First-principles data

| Crystal | Symmetry | System | Theory | Remark | Result |
|---|---|---|---|---|---|
| NiCu4 | I4/m, no. 87 | with the lattice vectors of TiCu4 | HSE | - | lowest ω_opt(Γ) (< 0 if imaginary) 126.6 1/cm |
| Sc2AgGa3 | Pmm2, no. 25 | at 8 GPa | PET-OMat-S (machine-learned potential) | - | lowest ω_opt(Γ) (< 0 if imaginary) 75.51 1/cm |
| LiCa2AgBr6 | R3, no. 146 | +3% strain applied along the [1-100] axis | r²SCAN | - | lowest ω_opt(Γ) (< 0 if imaginary) 41.94 1/cm |
| MgCdInBi | Pmmm, no. 47 | -0.8% strain applied along the [001] axis | MACE-MPA-0 (machine-learned potential) | doubtful: it relaxed to a cell whose proportions differ from the given one's by over 8% | lowest ω_opt(Γ) (< 0 if imaginary) 25.07 1/cm |
| MgHg2Zn3S6 | P3m1, no. 156 | at 0.5 GPa | HSE | - | lowest ω_opt(Γ) (< 0 if imaginary) 22.82 1/cm |
| HfNi4 | I4/m, no. 87 | with the lattice vectors of TaNi4 | r²SCAN | - | lowest ω_opt(Γ) (< 0 if imaginary) 161.4 1/cm |
| Ba2LaNbO6 | R-3, no. 148 | - | GGA-PBEsol | - | lowest ω_opt(Γ) (< 0 if imaginary) 31.20 1/cm; average electronic part of the relative permittivity 4.939; static refractive index n(0) averaged over directions 2.222; birefringence n∥ − n⊥ relative to the optic axis -0.029 |
| InGaAl2O6 | R-3, no. 148 | +1% strain applied along the [0001] axis | r²SCAN | - | lowest ω_opt(Γ) (< 0 if imaginary) 123.0 1/cm; average κL at 300 K 9.198 W/(m K); κph(300 K) perpendicular to the c axis 10.14 W/(m K); lattice thermal conductivity parallel to c (300 K) 7.311 W/(m K); κl,avg (300 K, no isotope scattering) 9.216 W/(m K) |
| Pd3Sn | Pmmn, no. 59 | with the lattice vectors of Ag3Sn | r²SCAN | - | lowest ω_opt(Γ) (< 0 if imaginary) 31.64 1/cm |
| ScTaAg8 | P4/m, no. 83 | - | MACE-MPA-0 (machine-learned potential) | - | lowest ω_opt(Γ) (< 0 if imaginary) 83.20 1/cm |
| Zr3Co4Ge4 | Immm, no. 71 | -2.4% (001) biaxial strain, out-of-plane dimension fixed | PET-OMat-S (machine-learned potential) | - | lowest ω_opt(Γ) (< 0 if imaginary) 92.80 1/cm |
| K2PtS2 | Cmc2_1, no. 36 | - | r²SCAN | - | lowest ω_opt(Γ) (< 0 if imaginary) 21.51 1/cm; average electronic part of the relative permittivity 4.847; static refractive index n(0) averaged over directions 2.202 |